Calculated properties

CuSi4P3 in Cc, no. 9 | r2SCAN | unit cell volume 590.1 Å³ | number of atoms in the cell 32 | volume per atom 18.44 Å³
gamma-germanium monotelluride | LDA | unit cell volume 206.9 Å³ | number of atoms in the cell 8 | volume per atom 25.86 Å³
alpha-MoO3 in Pnma | HSE06 | unit cell volume (Z = 4) 207.8 Å³
(S2Cl3)2(SO4) in C2 | r2SCAN+D4 | unit cell volume (30 atoms) 668.1 Å³
Al4InNAs4 in R3m, no. 160 | r2SCAN | unit cell volume (hexagonal axes) 636.8 Å³ | number of atoms in the cell 30
Cd2GeSiAs4 in I-4, no. 82 | PBEsol | unit cell volume (16 atoms) 388.8 Å³
GaCoZr in P-62m, no. 189 | r2SCAN | unit cell volume (9 atoms) 139.3 Å³
Zn3Ta2Se3 in Pmc21 | r2SCAN | unit cell volume (Z = 6) 1025 Å³
Cs2TeSe4 in C2/m, no. 12 | r2SCAN+rVV10 | unit cell volume 491.7 Å³ | number of formula units Z 2
V4BC2 in Cmcm, no. 63 | r2SCAN | unit cell volume 275.0 Å³ | number of formula units Z 4 | volume per atom 9.820 Å³
ordered AlAs0.875Sb0.125 in P-4m2, no. 115 | r2SCAN | unit cell volume (16 atoms) 378.3 Å³
Ga3CuAs2Se2 in P-4m2, no. 115 | r2SCAN | unit cell volume (Z = 1) 178.4 Å³ | volume per atom 22.30 Å³